Simulation summary

cubic CoCr₂O₄ (100) covered by body-centered cubic Na (100) | r2SCAN+rVV10 (remark: this method failed a lab check: work of separation) | work of separation per unit area: 1.80 J/m^2
orthorhombic InOF (100) covered by cubic GaAs (110) | r2SCAN+rVV10 | work of separation per unit area: 1.09 J/m^2 | shortest interfacial contact distance: 1.88 Å | interfacial dipole energy: -1.13 eV